Simulation summary

r2SCAN+D4 gives EuCdGeSe4 (space group Ama2) a unit cell volume (Z = 4) of 756.6 Å³ and a volume per atom of 27.02 Å³. r2SCAN+U gives MgFe<sub>2</sub>(CO<sub>3</sub>)<sub>4</sub> (space group P-1, #2) a unit cell volume of 189.0 Å³, a number of formula units Z of 1 and a volume per atom of 9.950 Å³. PBEsol gives Hf<sub>3</sub>ZnO (space group Cmcm, #63) a unit cell volume of 317.6 Å³ and a number of formula units Z of 4. r2SCAN predicts that Y<sub>6</sub>SiSe<sub>3</sub>S<sub>2</sub> (space group C2/m, #12) has a unit cell volume (24 atoms) of 559.0 Å³ and a volume per atom of 23.29 Å³. r2SCAN gives Ta<sub>2</sub>Co<sub>3</sub>IrGa<sub>2</sub> (space group P-4m2, #115) a conventional cell volume (8 atoms) of 109.2 Å³. r2SCAN predicts that Fe<sub>3</sub>ScO<sub>6</sub> (space group Ia-3, #206) has a cell volume of 856.8 Å³ and a number of formula units Z of 8. r2SCAN gives Li<sub>4</sub>ZrGa<sub>6</sub>Al<sub>9</sub> (space group R-3m, #166) a cell volume V (hexagonal axes) of 972.0 Å³ and a number of atoms in the cell of 60. r2SCAN gives Hf4PtRh (space group P4/mmm) a unit cell volume of 113.5 Å³, a number of formula units Z of 1 and a volume per atom of 18.92 Å³.